Calculated properties

LDA+U predicts that HfSn2O6 (P-31m) has a softest optical mode frequency at q = 0 (negative if unstable) of 83.44 cm⁻¹.

PET-OMat-S (machine-learned potential) predicts that Sc2PtPd (P4/mmm) has a softest optical mode frequency at q = 0 (negative if unstable) of 74.36 cm⁻¹.

PET-OMat-S (machine-learned potential) gives MgZrCo (Cmcm) (at 3 GPa) a softest optical mode frequency at q = 0 (negative if unstable) of 95.27 cm⁻¹.

PET-OMat-S (machine-learned potential) predicts that trigonal Zn8SeTe7 (P3m1) has a softest optical mode frequency at q = 0 (negative if unstable) of 19.97 cm⁻¹.

PET-OMat-S (machine-learned potential) gives tetragonal GaB4P4Sb (I-4) a softest optical mode frequency at q = 0 (negative if unstable) of 161.6 cm⁻¹, a directionally averaged lattice thermal conductivity κL at room temperature of 73.19 W/m-K, a lattice thermal conductivity perpendicular to the c axis at room temperature of 70.76 W/m-K, a lattice contribution to the c-axis thermal conductivity at room temperature of 78.04 W/m-K and a lattice thermal conductivity (κxx + κyy + κzz)/3 at room temperature with one isotope per element of 77.21 W/m-K.

LDA gives rock-salt SnSe (Fm-3m) (-1.2% uniaxial strain along [110]) a softest optical mode frequency at q = 0 (negative if unstable) of 39.68 cm⁻¹.

GGA-PBEsol predicts that tetragonal Sc2RhSn (P4/mmm) has a softest optical mode frequency at q = 0 (negative if unstable) of 81.92 cm⁻¹.

PET-OMAD-S (machine-learned potential) predicts that Ba2Y2O5 (C2/m) has a softest optical mode frequency at q = 0 (negative if unstable) of 87.10 cm⁻¹, a directionally averaged lattice thermal conductivity κL at room temperature of 4.302 W/m-K and a lattice thermal conductivity (κxx + κyy + κzz)/3 at room temperature with one isotope per element of 4.309 W/m-K.